Calculated properties

crystal; symmetry; theory; repeat distance per layer in the bulk [angstrom]; minimum interlayer atom–atom distance [angstrom]
NiPdTaTe₃; P2₁/m; r²SCAN+rVV10; 6.96; 3.90